{"compound": "Sr2Cu2ZrSe5", "space_group": "C2/m", "system": "+1.5% [010] uniaxial strain", "method": "r²SCAN", "longest Cu–neighbour distance in the first coordination sphere [Å]": 2.455, "average transverse strain [%]": -0.381}